Q: What does r2SCAN+U give for MnSnF6 in P312?
A: The mh (∥ ab) is 44 m_0 and the hole effective mass along c is 14 m_0.

Task: estimate the DFT-r2SCAN result for double perovskite Ca2ScOsO6.
Answer: Vzz at the Ca nucleus -2.25 ×10²¹ V/m², EFG asymmetry parameter η at the Ca site 0.05, Ca NQCC (absolute value) 2.22 MHz, maximum calcium nuclear quadrupole resonance (NQR) frequency 0.475 MHz, Vzz at the Sc nucleus -0.71 ×10²¹ V/m² and EFG asymmetry parameter η at the Sc site 0.34

Task: estimate the r2SCAN+rVV10, against HSE06's band edges result for interstitial H in AlSb in F-43m.
Answer: donor energy level below the bottom of the conduction band 1.16 eV, energy of the defect's acceptor level (E_VBM = 0) 0.60 eV, trap depth of the deepest defect level, relative to the nearest band edge 0.60 eV and ΔE_form(H_i, q = +1) at the VBM 1.33 eV

Task: estimate the r2SCAN+rVV10 shifted to the HSE06 gap result for C7H7MgNO6 in C2/c.
Answer: n∞ 1.71, optical dielectric constant 2.94, refractive index at 589 nm 1.75, birefringence Δn at long wavelengths 0.330, birefringence Δn at 589 nm 0.361 and Abbe number Vd 28

Task: estimate the DFT-r2SCAN result for Ni5Al3 in Pbam.
Answer: imaginary part of the interband dielectric function at 0.5 eV 67, imaginary part of the interband dielectric function at 0.75 eV 72, imaginary part of the interband dielectric function at 1 eV 49, imaginary part of the interband dielectric function at 1.25 eV 39, imaginary part of the interband dielectric function at 1.5 eV 26 and imaginary part of the interband dielectric function at 2 eV 18

Q: What does DFT (LDA) give for the barium gold germanide Ba4Au3Ge20 in Pm-3n?
A: The E_f is -0.38 eV/atom.

Task: estimate the DFT-r2SCAN result for YMgCu4 in F-43m.
Answer: unscreened plasma energy ħω_pl 4.7 eV, ⟨v_F²⟩^(1/2) 0.57 ×10⁶ m/s, total density of states at EF (spin up + spin down) 0.39 per eV per atom, total e–ph coupling constant 0.25, λtr 0.25 and phonon energy at which the cumulative transport electron-phonon coupling reaches half its total 16 meV

Q: What does r2SCAN+rVV10 give for CuPt-ordered In2SbAs?
A: The mean In Bader volume is 25.6 Å³, the mean Sb Bader volume is 39.8 Å³ and the mean As Bader volume is 34.5 Å³.

Q: What does r2SCAN+rVV10 give for C12H8Br2O2S in C2/c?
A: The effective hole mass parallel to b is 1.6 m_0 and the hole mass mh at 29 degrees from [101] is 14 m_0.

Q: What does DFT-HSE06 give for the strontium oxide SrO2 in Pnma?
A: The theoretical minimum direct band gap is 4.60 eV.

Q: What does rev-vdW-DF2 give for the gold bismuth telluride AuBiTe2 in R-3m?
A: The c13 is 51.14 GPa, the c33 is 75.38 GPa, the c44 is 25.37 GPa, the isotropic Poisson ratio (VRH) is 0.364, the aggregate compressional wave velocity VP is 2.982 km/s and the vt (polycrystal) is 1.377 km/s.

Task: estimate the RPA+ on HSE06's orbitals result for Ru hopping between interstitial positions in monoclinic ZrO2 (q=+4, unpaired electrons: 2) (remark: this method missed its lab check).
Answer: ΔEm ([1 0 1] direction) 3.08 eV

Task: estimate the r2SCAN+D4 result for In6GaBi in P4/mmm.
Answer: DOS within ~0.4 eV of EF 0.442 states/eV per atom

Q: What does DFT-r2SCAN give for the lanthanum aluminum silicide La3Al2Si4 in C2/m?
A: The imaginary part of the interband dielectric function at 3 eV is 13 and the imaginary part of the interband dielectric function at 5 eV is 7.5.

Task: estimate the DFT-HSE06 result for the scandium vanadium oxide ScVO3 in R-3.
Answer: optical dielectric constant 4.63, RI 2.15, birefringence 0.101, reflectivity below the band gap 0.133 and electronic polarizability 7.15 Å³ per formula unit

Q: What does HSEsol give for MoPt2-type VPt2?
A: The DOS within ~0.2 eV of EF is 0.468 states/eV per atom and the Fermi-surface average of vF is 6.785 10⁵ m/s.

Task: estimate the r2SCAN+rVV10 result for the strontium scandium hafnium arsenide Sr2ScHfAs4 in P2/m.
Answer: unscreened Drude ħω_p 2.91 eV, minimum Drude plasma frequency over polarization directions 2.23 eV, energy of the lowest plasmon mode 15.22 eV, opaque-surface solar absorptance α_sol 62 %, T_vis of a 10 nm film 42 % and bandwidth of hyperbolic dispersion 0.00 eV

Q: What does r2SCAN+rVV10 give for C15 NdPt2(100)/tetragonal ZnSnAs2(100)?
A: The shortest nearest-neighbor distance across the interface is 2.56 Å.

Q: What does DFT-r2SCAN give for La2Ag2O2TeSe in P4mm?
A: The largest electro-optic tensor element rij is 1.15 pm/V, the maximum n³r is 20.7 pm/V and the highest n³r normalized by the relative permittivity in the field direction is 1.25 pm/V.

Q: What does r2SCAN+rVV10 give for Hg3Te2I2 in C2/c?
A: The number of electrons in occupied 5d states per Hg atom is 9.9, the band center ε_5d − E_VBM of occupied Hg states is -6.18 eV, the number of electrons in occupied 5s states per Te atom is 1.9, the band center ε_5s − E_VBM of occupied Te states is -10.72 eV, the number of electrons in occupied 5p states per Te atom is 4.5 and the band center ε_5p − E_VBM of occupied Te states is -1.99 eV.

Q: What does DFT-r2SCAN give for the strontium iridium germanide Sr3IrGe3 in Cmcm?
A: The C_abs/V of a small sphere in water (400–700 nm) is 16 μm²/μm³ and the C_abs/V of a small sphere in water (700–1350 nm) is 5.0 μm²/μm³.

Task: estimate the DFT-PBEsol result for Pd3AgCu2 intermetallic in P-3m1.
Answer: lowest optical-branch frequency at the BZ center (negative for an imaginary mode) 52.17 cm-1

Task: estimate the DFT-PBEsol result for Zn4HgSeTe4 in P1 (+2.4% biaxial strain in the (001) plane, other dimensions held).
Answer: hole effective mass (harmonic mean over directions) 0.109 m_0, strain energy Es 10.55 meV atom⁻¹ and mean in-plane stress σ∥ (positive = tensile) 2.499 GPa

Q: What does DFT-PBEsol give for Ba4SrAu2S7O in Cm?
A: The V/N is 25.4 A^3/atom.